DFT results

compound, space group, system, theory, remark, result
rhombohedral Mg3Pb4S3Se4, R3m, shear strain of +3.38% between the [11-20] and [0001] directions, PET-OMAD-S (machine-learned potential), -, energy relative to the unstrained cell 3.589 meV/atom; shear stress 1.443 GPa
tetragonal Nb2AlSb3, P-4m2, antimony-121 Mössbauer spectra, DFT (r2SCAN), -, mean isomer shift against InSb 1.18 mm/s
Mn9Cu2Al5, P4mm, -, DFT (r2SCAN), -, bulk modulus 76 GPa
tetragonal LaCuOS, P4/nmm, valence-band holes, HSE06 with spin–orbit coupling, -, highest power factor over relaxation time (300 K) 12 ×10¹⁰ W/(m K² s); highest power factor over relaxation time (600 K) 26 ×10¹⁰ W/(m K² s); highest power factor over relaxation time (900 K) 39 ×10¹⁰ W/(m K² s)
CuAl2-type Fe2B, -, single chromium impurity atom, DFT (r2SCAN), it replaces Fe; with a chemical potential of -0.19 eV for the replaced atom, heat of solution from its element 0.36 eV
La2Rh2Ga, Immm, -, DFT (r2SCAN), -, field gradient Vzz (Ga) 8.15 ×10²¹ V/m²; field gradient's asymmetry (Ga) 0.48; quadrupole coupling size (Ga) 33.7 MHz; highest NQR line (Ga) 17.5 MHz
tetragonal SrW2Si2C, P4/mmm, -, DFT (r2SCAN), -, unscreened plasma energy of free electrons 3.68 eV; least unscreened plasma energy over polarisations 2.33 eV; lowest plasmon 17.49 eV; sunlight absorbed by an opaque piece 49 %; daylight through a 10 nm film 22 %; width of hyperbolic range 0.00 eV
anti-K2NiF4-type Ca4P2O(103) surface, -, "terminated by a half-occupied layer of Ca over P, from the bulk band edges", DFT (r2SCAN), -, surface electron affinity 0.6 eV